Computed values

Within PBEsol+SOC, Ni2Pt2CoMn (P2/m) (remark: another spin order may be lower) is found to have a magnetic moment per formula unit of 6.45 μB.